First-principles data

amorphous Zr44La22Si20Hf14 oxide; r2SCAN+rVV10 (remark: a learned potential made the glass); mass density (ρ) 5.67 g/cm^3
melt-quenched amorphous Si20Ge7Se73; r2SCAN with HSE06's shift (remark: a learned potential made the glass; this method failed a lab check: Tauc gap, between like materials); calculated band gap energy by the Tauc method 1.773 eV
tetragonal magnesium beryllium tin arsenide (MgBeSn2As4) (No. 82), hole transport; r2SCAN+SOC (remark: The undoped crystal's own electrons and holes change the coefficient by 10 μV/K or more up to 10¹⁸ per cm³ at 900 K, and the second set's often at heavier doping and lower temperature too. Those values hang on the gap, and on giving electrons and holes the same relaxation time. r2SCAN usually makes a gap too narrow. HSE06 gives these bands a gap of 1.20 eV); S (900 K, doping 1e+18 cm⁻³) 480 μV/K; S (900 K, doping 1e+19 cm⁻³) 446 μV/K; S (900 K, doping 1e+20 cm⁻³) 261 μV/K; S (900 K, doping 1e+21 cm⁻³) 117 μV/K
orthorhombic tungsten molybdenum germanide (WMoGe4) (No. 65), (0 1 0) surface, 16.4 Å slab; r2SCAN meta-GGA; DOS within ~0.2 eV of E_F 0.453 states/eV per atom
triclinic C12H9ClFNO3 (No. 2); r2SCAN+rVV10; absolute value of eQV_zz/h at the chlorine nucleus 72.5 MHz; highest zero-field quadrupole resonance frequency of the Cl nuclei 36.4 MHz; main component V_zz of the EFG tensor at F 27.8 ×10²¹ V/m²; EFG asymmetry (F) 0.19
BiClTe/Bi2Te3 heterobilayer; r2SCAN+rVV10 with HSE06 band edges; conduction band lineup (BiClTe measured from Bi2Te3) 0.573 eV
monoclinic Ca2Pd2Sn3 intermetallic (No. 12); r2SCAN meta-GGA; bandwidth of hyperbolic dispersion 0.00 eV; average interband ε₂ between 800 and 2500 nm 29
quadruple perovskite SrCu3Fe4O12 (Im-3), (211) surface, ending in O over SrFe (out of SrCuFe2), O, O and O; r2SCAN meta-GGA; vacuum work function 4.59 eV
Sc4In3N7 (I4/mmm), I4/mmm order with 57% unlike pairs; vdW-DF-C09; calculated electronic band gap 0.38 eV
fcc Cu(100) on top of t-HfO2(001); r2SCAN+rVV10 (remark: this method failed a lab check: work of separation); ideal work of separation 1.08 J m⁻²
tetragonal SrIrAl6 intermetallic (No. 123); r2SCAN meta-GGA; unscreened Drude plasma energy 5.10 eV; lowest bare plasma energy over all polarisations 3.97 eV; lowest plasmon energy 14.89 eV; −ε′/ε″ (633 nm) 0.25; solar absorptance of an opaque sample 38 %; light transmittance τ_v of a 10 nm layer 33 %
trigonal magnesium zinc selenide (MgZn4Se5) (No. 156), at a temperature of 300 K; r2SCAN meta-GGA; force from third-order IFCs as % of that from second-order IFCs at classical thermal displacements 22; percentage contribution of four-phonon processes to the scattering of heat-carrying phonons 15
monoclinic chromium ruthenium oxide (CrRuO5) (No. 14); r2SCAN+rVV10; magnetization M 0.00 μB/atom
hexagonal lanthanum thorium silicide (La3ThSi8) (No. 191); Eliashberg theory (on r2SCAN's linear response, with PBEsol's spin-orbit correction); electronic heat capacity coefficient calculated with r2SCAN, after any correction for spin-orbit interaction 37.88 mJ/(mol K²); anisotropic Eliashberg T_c (r2SCAN, with any spin-orbit correction) 12.2 K; electron-phonon coupling constant 1.05; superconducting transition temperature from isotropic Eliashberg theory 12.4 K; spread of the SC gap Δ(k) over the FS (r2SCAN, incl. any SOC correction) 26 %; clean-limit λ_L (r2SCAN, SOC-corrected where applicable) 58 nm
VNbO4 (C2/m); DFT (PBEsol); incompressibility 180 GPa
tetragonal Cd8SeTe7 (No. 111), same cell size and shape as Hg8SeTe7; HSE06 hybrid DFT; calculated smallest valence-to-conduction band gap at the same k-point 1.540 eV
tetragonal strontium bismuth iodide (Sr8Bi5I) (No. 82); r2SCAN+rVV10; second-order elastic constant C11 64.9 GPa; second-order elastic constant C12 14.0 GPa; second-order elastic constant C13 13.5 GPa; second-order elastic constant C33 65.8 GPa; second-order elastic constant C44 16.0 GPa; second-order elastic constant C66 16.4 GPa
tetragonal Sr2IrSn8 intermetallic (No. 123); r2SCAN meta-GGA; E_f -0.32 eV/atom
monoclinic europium aluminum borate (No. 5), at a temperature of 600 K; r2SCAN meta-GGA; wavenumber below which vibrational modes carry 50% of the heat current 156 cm⁻¹; wavenumber below which vibrational modes carry 90% of the heat current 425 cm⁻¹
tetragonal strontium iridium copper antimonide (Sr2Ir3CuSb4) (No. 115); r2SCAN meta-GGA; absolute value of eQV_zz/h at the copper nucleus 3.09 MHz; highest zero-field quadrupole resonance frequency of the Cu nuclei 1.54 MHz
orthorhombic Ag3VSe2S2 (No. 35); r2SCAN meta-GGA (remark: signs depend on the cell's orientation); SHG tensor component d33 -12.8 pm/V; SHG tensor component d31 -4.49 pm/V; SHG tensor component d32 -0.83 pm/V
hexagonal rhodium iridium zinc germanide (RhIrZn4Ge2) (No. 187); r2SCAN meta-GGA; plasma energy ħω_p 5.60 eV; root mean square (RMS) electron velocity on the Fermi surface 10.2 ×10⁵ m/s; figure of merit ρ_0λ 16.5 ×10⁻¹⁶ Ω m²; ω_p,min 2.35 eV; highest plasma frequency ω_p in any direction 6.65 eV; resistivity scaling figure of merit ρλ for the best axis 11.8 ×10⁻¹⁶ Ω m²
Sc2ZnIn (Fm-3m); r2SCAN meta-GGA; real part of the dielectric function at 633 nm 0.12; Im(ε) at 633 nm 22
Ti5Si3O (P63/mcm); r2SCAN meta-GGA; average atomic basin volume of titanium from Bader analysis 10.0 Å^3; average atomic basin volume of silicon from Bader analysis 20.5 Å^3; average atomic basin volume of oxygen from Bader analysis 10.0 Å^3
tetragonal MgPtAu2 intermetallic (No. 123); r2SCAN meta-GGA; Fermi-level DOS projected onto Pt 5d orbitals (per eV per Pt atom) 0.092; Fermi-level DOS projected onto Au 5d orbitals (per eV per Au atom) 0.055
triclinic ScGaInAlN4 (No. 1), (2+2) SL; r2SCAN meta-GGA; atomic volume 12.8 Å³ per atom
monoclinic C16H12CuN4O4 (No. 15); r2SCAN+rVV10; atomic volume 9.8 Å³ per atom
tetragonal Pt6AuSn intermetallic (No. 123); r2SCAN meta-GGA; Pt 5d PDOS per atom integrated over occupied states 9.0; barycentre of the filled part of the Pt 5d band referenced to the Fermi energy -3.16 eV; Au 5d PDOS per atom integrated over occupied states 9.6; barycentre of the filled part of the Au 5d band referenced to the Fermi energy -4.29 eV; Sn 5s PDOS per atom integrated over occupied states 1.4; barycentre of the filled part of the Sn 5s band referenced to the Fermi energy -8.68 eV
tetragonal lanthanum nickel silicide (LaNiSi) (No. 109); r2SCAN meta-GGA; phonon energy at which the cumulative resistivity at 77 K reaches 50% of its total 12 meV
trigonal lithium aluminum telluride (No. 164); SCAN+rVV10; average electron effective mass 0.28 mₑ
V2CrPd6 (Fmmm); r2SCAN+SOC; V orbital moment for magnetization along the b axis -0.014 μ_B
monoclinic AgAlTeS (No. 9); r2SCAN+rVV10; vibrational free energy at 50 K 33 meV per atom; vibrational free energy at 100 K 27 meV per atom; vibrational free energy at 200 K 5 meV per atom; vibrational free energy at 298 K -28 meV per atom; vibrational free energy at 600 K -171 meV per atom; vibrational free energy at 1000 K -419 meV per atom